Calculated properties

* amorphous Al2SiO5, O vacancy: HSE06 (remark: this method missed its lab check; a learned potential made the glass; HSE06 spreads holes too much in silica; often inside a band) σ[ε_vert(0→+1) − E_VBM] over sites 0.31 eV, σ[ε_vert(-1→-2) − E_VBM] over sites 0.36 eV
* glassy AlN (atomic ratio Al:N = 50:50), Ti_i center: HSE06 (remark: this method missed its lab check in oxides; a learned potential made the glass) σ[ε_vert(+3→+2) − E_VBM] over sites 0.39 eV, σ[ε_vert(+2→+3) − E_VBM] over sites 0.48 eV, σ[ε_vert(+1→+2) − E_VBM] over sites 0.42 eV, σ[ε_vert(0→+1) − E_VBM] over sites 0.19 eV